## orthorhombic CuGaSSe(011) surface in I2_12_12_1, Cu-terminated, with Se beneath and, on the other side, S-terminated, with Ga beneath
DFT (r2SCAN) results
mean surface energy: 0.50 J/m²
mean tensile surface stress averaged over directions: 0.1 N/m

## rhombohedral C3Fe17Y2(10-11) surface in R-3m, Fe-terminated, with Fe and Fe4C beneath and, on the other side, terminated by 2 Fe, with YFe2 beneath
DFT (r2SCAN) results
mean surface energy: 2.34 J/m²
mean tensile surface stress averaged over directions: 1.1 N/m

## orthorhombic Al6Fe(001) surface in Cmcm, terminated by a half layer of Al, with 2 Al beneath and, on the other side, terminated by a half layer of Al, with FeAl2 beneath
DFT (r2SCAN) results
mean surface energy: 1.42 J/m²
mean tensile surface stress averaged over directions: 1.9 N/m

## boron carbide (B13C2), (10-11) surface, B-terminated, with C beneath and, on the other side, C-terminated, with 2 B beneath
DFT (r2SCAN) results
mean surface energy: 3.21 J/m²
mean tensile surface stress averaged over directions: -1.5 N/m

## monoclinic Bi10Mo3O24(100) surface in C2, O-terminated, with Bi and O beneath and, on the other side, BiO-terminated, with O beneath
DFT (r2SCAN) results
mean surface energy: 0.46 J/m²
empty surface states below conduction bottom: 0.23 eV
mean tensile surface stress averaged over directions: -0.4 N/m

## SrZnPdF6 in P312, (10-11) surface, ending in F over F and Zn and, on the other side, ending in F over F and Pd
DFT (r2SCAN) results
mean surface energy: 0.47 J/m²
filled surface states above valence top: 0.51 eV
empty surface states below conduction bottom: 0.14 eV
mean tensile surface stress averaged over directions: 0.9 N/m

## tetragonal Al3Ru4Ti(101) surface in I4/mmm, Ru-terminated, with Ti beneath and, on the other side, Al-terminated, with Ru, Al, Ru and Al beneath
DFT (r2SCAN) results
mean surface energy: 2.91 J/m²
mean tensile surface stress averaged over directions: 2.5 N/m

## monoclinic Ca3IrO6Sr(110) surface in C2, Sr-terminated, with O beneath and, on the other side, O-terminated, with 2 Ca, O and Ca beneath
DFT (r2SCAN) results
mean surface energy: 1.21 J/m²
mean tensile surface stress averaged over directions: 1.1 N/m

## W3Mo in Immm, (101) surface, ending in W over W and Mo and, on the other side, ending in W over Mo
DFT (r2SCAN) results
mean surface energy: 3.91 J/m²
mean tensile surface stress averaged over directions: 3.5 N/m

## monoclinic O6Pb2TiZr(010) surface in Cm, terminated by a half layer of O, with Pb2ZrTiO2 beneath
DFT (r2SCAN) results
mean surface energy: 1.13 J/m²
filled surface states above valence top: 0.24 eV
mean tensile surface stress averaged over directions: 1.5 N/m

## tetragonal NbRu(001) surface in P4/mmm, Ru-terminated, with Nb beneath and, on the other side, Nb-terminated, with Ru beneath
DFT (r2SCAN) results
mean surface energy: 2.74 J/m²
mean tensile surface stress averaged over directions: 0.4 N/m

## tetragonal BaPtSn3(101) surface in I4mm, Sn-terminated, with Pt beneath and, on the other side, Ba-terminated, with Sn and Sn beneath
DFT (r2SCAN) results
mean surface energy: 0.78 J/m²
mean tensile surface stress averaged over directions: 0.9 N/m